DFT results

CrGe [P2$_1$3]; r²SCAN; maximum local magnetic moment 2.66 μB; magnetic polarization J 0.00 T; absolute value of the spin polarization at E$_F$ 0.00 %; lowest energy among non-FM spin configurations, referenced to FM -82 meV per magnetic atom
MnSrN$_2$ [P2$_1$/c]; r²SCAN; maximum local magnetic moment 1.90 μB; magnetic polarization J 0.00 T; lowest energy among non-FM spin configurations, referenced to FM -102 meV per magnetic atom
MnNiO$_2$ [Pnnm]; r2SCAN+U; maximum local magnetic moment 4.15 μB; magnetic polarization J 0.00 T; lowest energy among non-FM spin configurations, referenced to FM -76 meV per magnetic atom
CoCu$_2$SiO$_5$ [C2/c]; r2SCAN+U; maximum local magnetic moment 2.59 μB; magnetic polarization J 0.00 T; lowest energy among non-FM spin configurations, referenced to FM -22 meV per magnetic atom
NiAsO4 [P21/c]; r2SCAN+U; maximum local magnetic moment 1.07 μB; magnetic polarization J 0.21 T; lowest energy among non-FM spin configurations, referenced to FM 3 meV per magnetic atom
VHfCuO$_5$ [P$\bar{1}$]; r²SCAN; maximum local magnetic moment 0.33 μB
AlFe$_5$Sb$_2$ [I4/mmm]; r²SCAN (remark: the magnetic order is undecided); maximum local magnetic moment 2.57 μB; magnetic polarization J 1.05 T; absolute value of the spin polarization at E$_F$ 30 %; lowest energy among non-FM spin configurations, referenced to FM 4 meV per magnetic atom
FeCoP [Pnma]; r²SCAN; maximum local magnetic moment 2.15 μB; magnetic polarization J 0.776 T; absolute value of the spin polarization at E$_F$ 42 %; lowest energy among non-FM spin configurations, referenced to FM 33 meV per magnetic atom
Nb$_6$Sc$_5$NiO$_{24}$ [P2/c]; r²SCAN; maximum local magnetic moment 1.96 μB; magnetic polarization J 0.00 T; lowest energy among non-FM spin configurations, referenced to FM -4 meV per magnetic atom
NiAl2ZrN4 [Pm]; r²SCAN; maximum local magnetic moment 1.50 μB; magnetic polarization J 0.00 T; absolute value of the spin polarization at E$_F$ 48 %; lowest energy among non-FM spin configurations, referenced to FM -131 meV per magnetic atom
KMo$_2$P$_3$O$_{12}$ [C2]; r2SCAN+U; maximum local magnetic moment 1.11 μB; magnetic polarization J 0.00 T; lowest energy among non-FM spin configurations, referenced to FM -3 meV per magnetic atom
PtNiO$_4$ [Cmmm]; r2SCAN+U (remark: the magnetic order is undecided); maximum local magnetic moment 1.49 μB; magnetic polarization J 0.00 T; absolute value of the spin polarization at E$_F$ 0.00 %; lowest energy among non-FM spin configurations, referenced to FM -2 meV per magnetic atom
Cu$_4$Ag$_{12}$SbBr$_{15}$ [Fmm2]; r²SCAN (remark: the magnetic order is undecided); maximum local magnetic moment 0.20 μB; magnetic polarization J 0.00 T
DyMn2Co3 [P63mc]; r²SCAN (remark: 4f moments left out; the magnetic order is undecided); maximum local magnetic moment 3.98 μB; magnetic polarization J 0.55 T; absolute value of the spin polarization at E$_F$ 2 %; lowest energy among non-FM spin configurations, referenced to FM -1 meV per magnetic atom
CrCsN$_2$ [Fd$\bar{3}$m]; r²SCAN; maximum local magnetic moment 0.99 μB; magnetic polarization J 0.17 T; absolute value of the spin polarization at E$_F$ 81 %; lowest energy among non-FM spin configurations, referenced to FM 33 meV per magnetic atom
Al$_2$CrMoGe$_2$ [P3$_1$12]; r²SCAN; maximum local magnetic moment 2.44 μB; magnetic polarization J 0.27 T; absolute value of the spin polarization at E$_F$ 100 %; lowest energy among non-FM spin configurations, referenced to FM 51.3 meV per magnetic atom